Calculated properties

Calculations on a two-dimensional structure of AgP2BiSe6 with AM05 yield a conduction band minimum below the vacuum level of 4.04 eV.
Calculations on ordered CdTe0.5Se0.5(0 0 1) (No. 122) (a half-occupied layer of Cd termination above TeSe, from the bulk band edges) with HSE06 yield a conduction band minimum below the vacuum level of 4.21 eV.